Calculated properties

Task: estimate the r²SCAN result for La<sub>7</sub>Nb<sub>16</sub>N<sub>32</sub> in Cm.
Answer: mean atomic volume 12.7 Å^3/atom